DFT results

Formula  Symmetry  Method  Result
orthorhombic BiF3 (bismuth fluoride)  Imm2, No. 44  r2SCAN+rVV10  principal EFG component Vzz at the Bi site -19.2 ×10²¹ V/m²; bismuth electric field gradient (EFG) asymmetry parameter 0.06; Bi quadrupolar coupling magnitude 196 MHz; highest ν_NQR(Bi) 32.7 MHz
triclinic C8H10BLiO10  P-1, No. 2  r2SCAN+rVV10  principal EFG component Vzz at the Li site 0.076 ×10²¹ V/m²; lithium electric field gradient (EFG) asymmetry parameter 0.10; Li quadrupolar coupling magnitude 0.073 MHz; highest ν_NQR(Li) 0.037 MHz; principal EFG component Vzz at the B site -0.50 ×10²¹ V/m²; boron electric field gradient (EFG) asymmetry parameter 0.39